[r²SCAN] CrAs2 in C2/m: E_hull = 184 meV per atom, atomization energy per atom = 3.17 eV per atom, density of states at the Fermi energy = 0.34 per eV per atom, Sommerfeld parameter γ from the bare DOS at E_F = 2.40 mJ/(mol K²), crystal density = 6.75 g cm⁻³
[r²SCAN] SnAgLaCa in F4̄3m: E_hull = 28 meV per atom, atomization energy per atom = 3.66 eV per atom, density of states at the Fermi energy = 0.33 per eV per atom, Sommerfeld parameter γ from the bare DOS at E_F = 3.08 mJ/(mol K²), crystal density = 5.97 g cm⁻³, energy of formation including the spin-orbit interaction = -0.630 eV per atom
[r²SCAN] Ni4Pt3Zn in C2: E_hull = 90 meV per atom, atomization energy per atom = 4.79 eV per atom, density of states at the Fermi energy = 0.99 per eV per atom, Sommerfeld parameter γ from the bare DOS at E_F = 18.64 mJ/(mol K²), crystal density = 14.31 g cm⁻³, energy of formation including the spin-orbit interaction = -0.139 eV per atom
[r2SCAN+U+rVV10] FeI₂Cl₂ in Cmmm: E_hull = 140 meV per atom, density of states at the Fermi energy = 0.18 per eV per atom, Sommerfeld parameter γ from the bare DOS at E_F = 2.05 mJ/(mol K²), crystal density = 4.21 g cm⁻³, energy of formation including the spin-orbit interaction = -0.595 eV per atom
[r²SCAN] MnTi₄Zr in C2/m: E_hull = 52 meV per atom, atomization energy per atom = 4.60 eV per atom, density of states at the Fermi energy = 0.72 per eV per atom, Sommerfeld parameter γ from the bare DOS at E_F = 10.26 mJ/(mol K²), crystal density = 5.56 g cm⁻³
[r²SCAN] Rh₉WTa₂ in P4/mmm: E_hull = 7 meV per atom, atomization energy per atom = 6.59 eV per atom, density of states at the Fermi energy = 0.48 per eV per atom, Sommerfeld parameter γ from the bare DOS at E_F = 13.6 mJ/(mol K²), crystal density = 14.23 g cm⁻³, energy of formation including the spin-orbit interaction = -0.517 eV per atom
[r2SCAN+rVV10] YBi2Cu2O4Te2 in I4/mmm: E_hull = 0.0 meV per atom, atomization energy per atom = 4.62 eV per atom, density of states at the Fermi energy = 0.17 per eV per atom, Sommerfeld parameter γ from the bare DOS at E_F = 4.4 mJ/(mol K²), crystal density = 7.96 g cm⁻³, energy of formation including the spin-orbit interaction = -1.439 eV per atom
[r²SCAN] Ba2Mg2Zn3 in C2/m: E_hull = 72 meV per atom, atomization energy per atom = 1.81 eV per atom, density of states at the Fermi energy = 0.63 per eV per atom, Sommerfeld parameter γ from the bare DOS at E_F = 10.36 mJ/(mol K²), crystal density = 4.67 g cm⁻³
[r²SCAN] Pd₁₂CoFe₆ in R3̄: E_hull = 62 meV per atom, atomization energy per atom = 4.42 eV per atom, density of states at the Fermi energy = 0.63 per eV per atom, Sommerfeld parameter γ from the bare DOS at E_F = 28.3 mJ/(mol K²), crystal density = 10.37 g cm⁻³
[r²SCAN] ZrNiIn in Pmma: E_hull = 0.0 meV per atom, atomization energy per atom = 4.74 eV per atom, density of states at the Fermi energy = 0.37 per eV per atom, Sommerfeld parameter γ from the bare DOS at E_F = 2.61 mJ/(mol K²), crystal density = 8.22 g cm⁻³
[r²SCAN] CoBiSe in Pmn2₁: E_hull = 98 meV per atom, atomization energy per atom = 3.32 eV per atom, density of states at the Fermi energy = 0.18 per eV per atom, Sommerfeld parameter γ from the bare DOS at E_F = 1.26 mJ/(mol K²), crystal density = 9.61 g cm⁻³, energy of formation including the spin-orbit interaction = -0.113 eV per atom
[r²SCAN] Y3Ag in Immm: E_hull = 61 meV per atom, atomization energy per atom = 3.91 eV per atom, density of states at the Fermi energy = 1.19 per eV per atom, Sommerfeld parameter γ from the bare DOS at E_F = 11.24 mJ/(mol K²), crystal density = 5.44 g cm⁻³